C₁₈H₂₆Lu₂N₂O₂₀ (P1̄) / r²SCAN+SOC / spin splitting ΔEVB: 0.00 meV / valence-band spin-splitting coefficient α: 0.00 eV Å / spin splitting of the conduction band: 0.00 meV / conduction-band spin-splitting constant α: 0.00 eV Å
NpBe₁₃ (Fm3̄c) / DFT-r2SCAN / unscreened plasma frequency: 3.07 eV / rms band velocity at the Fermi level: 4.50 ×10⁵ m/s / ρλ: 25.4 ×10⁻¹⁶ Ω m²